DFT results

Calculations on the (001) facet of Pd3TiZn2 [P2/m] (slab: large) with r²SCAN yield an oxygen adsorption energy calculated with the r²SCAN functional of 0.52 eV, an E_ads of CO (r2SCAN) of -0.77 eV and a r²SCAN adsorption energy difference ΔE_O − ΔE_CO of 1.30 eV.